With r2SCAN+rVV10, we obtain for the rubidium thallium mercury selenide RbTlHg<sub>2</sub>Se<sub>4</sub> (I222, no. 23) a field gradient Vzz (Rb) of 1.75 ×10²¹ V/m², a field gradient's asymmetry (Rb) of 0.29, a quadrupole coupling size (Rb) of 5.65 MHz, a highest NQR line (Rb) of 2.87 MHz and a field gradient Vzz (Tl) of 2.14 ×10²¹ V/m².
With HSE06, we obtain for LiMo2O4 (Imm2) a theoretical least direct gap of 1.56 eV, a density of 6.01 g/cm³ and an energy above competing phases of 38 meV/atom.